DFT results

With HSE06, we obtain for K_i migration in HfZrO4 (HZO) (ordered ferroelectric, +1 charge state) (remark: this method missed its lab check) an energy barrier to migration along [0 0 1] of 1.58 eV.